* PdAgAu2 (P4/mmm): r2SCAN meta-GGA mean Bader effective charge QB of Pd 0.00 e, mean Bader effective charge QB of Ag 0.28 e, mean Bader effective charge QB of Au -0.14 e
* Zr2WSi2 (P4/mbm): PET-MAD-S 1.6 (machine-learned potential) heat of formation -0.78 eV atom⁻¹
* Ba₂Pt₃CuSn₄ (P-4m2): r2SCAN+SOC calculated VBM–CBM gap 0.00 eV
* YGe₃O₆H₃ (R3m), lattice fixed to that of ScGe₃O₆H₃: r2SCAN meta-GGA effective mass of electrons 0.81 m_e
* WMo₂O₆ (P4₂/mnm), for T = 300 K: r2SCAN+U phonon frequency below which 50% of the heat is carried for a grain size of 100 nm 103 1/cm, phonon frequency below which 90% of the heat is carried for a grain size of 100 nm 242 1/cm
* HfO2 (Pca21), In migration by the vacancy mechanism, polar orthorhombic, on Hf's site, paired with a vacancy of Hf, charge -5: HSE06 hybrid DFT (remark: The guest and the vacancy have formal charges of one sign, so they may repel, and be kept together only by the definition; The r2SCAN search in 96 sites also met a path whose top is at only about 2.2 eV) barrier to migration along the (0 1 0) plane 2.77 eV, energy of the highest saddle point for an impurity jump 2.54 eV
* GaAl₄P₅ (Imm2), V(Al), 4d position, fractional coordinates 0, 0.4, 0, optimal growth conditions for forming this defect: r2SCAN with HSE06 band edges (remark: further charges may be stable) formation energy with the Fermi level at midgap 3.59 eV
* RbYO₂ (R-3m), Yᵢ: HSE06 hybrid DFT (3+/1+) defect level above the top of the valence band 3.79 eV, (3+/1+) defect level below the bottom of the conduction band 1.37 eV
* PtAu₃ (C2/m): r2SCAN meta-GGA first-neighbor distance r(Pt–Au) 2.84 Å, nearest-neighbour spacing d(Au–Au) 2.85 Å
* TiNiCu₂ (P4/nmm), (101) facet, 8.8 Å thick: HSE06 hybrid DFT (remark: doubtful: it includes the strain energy of another functional's geometry) surface formation energy 2.29 J m-2
* crystalline NbTaC₂/amorphous ZrO₂ interface, with 2 interfacial O atoms per nm²: r2SCAN meta-GGA (remark: a learned potential made the glass; this method failed its lab check) EWF 4.569 eV
* Zr₆CuBi₂ (P-62m): PBEsol+SOC electrical resistivity along the a axis at 300 K 140 uOhm cm, ρc(300 K) 34 uOhm cm